{"compound": "YSc5N6", "space_group": "C2/m, no. 12", "system": "(1 0 -1) face, YSc5N6-terminated, with YSc5N6 beneath", "method": "r²SCAN", "mean tensile surface stress (τ11 + τ22)/2 [N/m]": 3.1}